Simulation summary

compound	symmetry	functional	remark	magnetic moment [μB/formula unit]
RuFeNiMgO6	R3	r2SCAN+U	-	0.00
Nb5Al2C3	R-3m	r2SCAN+rVV10	-	0.00
CoSr2O2Br2	I4/mmm	DFT-LDA	other calculations of this phase find no net moment	2.30
Si2TeS3	P2221	r2SCAN+rVV10	-	0.00
ZnMg3O4	Pm-3m	r2SCAN meta-GGA	-	0.00
NdGdO2	R-3m	PBEsol+SOC	another spin order may be lower	10.35
Co2YP2	I4/mmm	AM05	other calculations of this phase find no net moment	1.26
Fe2P	P-62m	RPBE	-	3.02
In3Pu	Pm-3m	DFT-LDA	not the ground state	5.55
Mo2SiO5	C2	r2SCAN meta-GGA	-	0.00
NiTi2Ge2	Immm	r2SCAN meta-GGA	-	0.00
Na3HO	R-3m	rev-vdW-DF2	-	0.00
V2NiCoSb4	P312	r2SCAN meta-GGA	another spin order may be lower	5.71
Al31SiO48	R3	r2SCAN meta-GGA	-	0.00
Ta20KTe10	I4/m	r2SCAN meta-GGA	-	0.00
Pt7Ni	Fm-3m	r2SCAN+rVV10	doubtful; other calculations of this phase find no net moment	3.21
In2RbSbO6	P1	r2SCAN meta-GGA	-	0.00
CoMnGe	Cmcm	r2SCAN meta-GGA	another spin order may be lower	4.34
TiSr2SiO6	Fm-3m	r2SCAN meta-GGA	-	0.00
Zr6BeSb2	P-62m	r2SCAN meta-GGA	-	0.00
Sc2CoRu	Fm-3m	r2SCAN meta-GGA	-	0.00
RbTi(CO3)2	R-3m	r2SCAN+rVV10	-	0.00
FeRuBi2O6	C2/m	GGA-PBE	another spin order may be lower	5.22
PtSnSe	Pca21	GGA-PBE	-	0.00
IrCr	P4/mmm	GGA-PBEsol	-	0.00
Pd12Fe10VC6	F-43m	GGA-PBE	another spin order may be lower	16.50
Li2BiSbS4	P2/m	r2SCAN+rVV10	-	0.00
CuGaGeP3	P2	r2SCAN+rVV10	-	0.00
ScZr3	Pm-3m	r2SCAN+rVV10	-	0.00
ScTeI	Pmmn	rev-vdW-DF2	-	0.00
langasite-type Ga2Ba3Ge4O14	-	r2SCAN meta-GGA	-	0.00
Ti6SiC4	P63/mmc	r2SCAN meta-GGA	-	0.00